DFT results

- I3 Ni1 Rb1 (P6_3/mmc, #194): DFT-r2SCAN unit cell volume 372.7 Å³, number of atoms in the cell 10
- Nb10GaGe (C2/m): DFT-r2SCAN unit cell volume (Z = 2) 419.2 Å³
- Ba3PtSe5 (P63/mcm): r²SCAN+rVV10 unit cell volume (18 atoms) 514.8 Å³
- As1 Hg1 La1 O1 (P4/nmm, #129): DFT-PBE unit cell volume (8 atoms) 169.4 Å³
- Al2 As3 Bi1 In2 (Pm, #6): TPSS unit cell volume 226.6 Å³, number of formula units Z 1
- Ag2Sn3GeAs6 (P1): DFT-r2SCAN unit cell volume 321.2 Å³, number of formula units Z 1
- Cr2 Fe5 Li5 O12 (C2, #5): r²SCAN+U unit cell volume (Z = 2) 433.0 Å³
- Cs4SrCd3F12 (Im-3m): DFT-r2SCAN unit cell volume (40 atoms) 751.6 Å³, volume per atom 18.79 Å³
- Al3 Ga1 P3 Sb1 (Cm, #8): SevenNet-l3i5 (machine-learned potential) unit cell volume 365.5 Å³, number of formula units Z 2, volume per atom 22.85 Å³
- C1 Si7 Sn8 (R3m, #160): DFT-r2SCAN unit cell volume (hexagonal axes, 48 atoms) 1238 Å³
- aluminium monosulfide (AlS) (C2/m, #12): r²SCAN+rVV10 unit cell volume (24 atoms) 528.0 Å³, volume per atom 22.00 Å³
- Au3 Cs1 (R-3, #148): DFT-r2SCAN unit cell volume (hexagonal axes) 785.3 Å³, number of formula units Z 6